| crystal | symmetry | case | functional | mixing energy [meV/atom] | interaction parameter [eV per shared site] | net spin moment [μB/atom] | density [g/cm³] | volume above Vegard's law [%] |
|---|---|---|---|---|---|---|---|---|
| CoGa0.233Zr0.767 | Pm-3m | disordered solid solution | r²SCAN | -10.2 | -0.114 | 0.40 | 7.83 | 0.7 |